Computed values

compound	space group	method	result
AlY6S4	#63	r2SCAN meta-GGA	electron occupation of the 4d subshell per yttrium atom 2.1; normalized first moment of the occupied Y 4d projected density of states about EF -2.97 eV; electron occupation of the 3p subshell per aluminum atom 2.5; normalized first moment of the occupied Al 3p projected density of states about EF -1.58 eV; electron occupation of the 3p subshell per sulfur atom 4.6; normalized first moment of the occupied S 3p projected density of states about EF -5.38 eV
KCaInTe3	Cmcm	r²SCAN+rVV10	electron occupation of the 3p subshell per potassium atom 6.0; VBM-referenced center of mass of the occupied K 3p partial DOS -13.93 eV; electron occupation of the 5s subshell per indium atom 1.1; VBM-referenced center of mass of the occupied In 5s partial DOS -5.98 eV; electron occupation of the 5p subshell per indium atom 1.9; electron occupation of the 5s subshell per tellurium atom 1.8
TiMn3La4O12	#2	r²SCAN+U	electron occupation of the 3d subshell per titanium atom 1.9; VBM-referenced center of mass of the occupied Ti 3d partial DOS -4.80 eV; electron occupation of the 2p subshell per oxygen atom 4.9; VBM-referenced center of mass of the occupied O 2p partial DOS -3.87 eV
NaAuBr4·2H2O	#62	r²SCAN+rVV10	electron occupation of the 4p subshell per bromine atom 5.4; VBM-referenced center of mass of the occupied Br 4p partial DOS -1.57 eV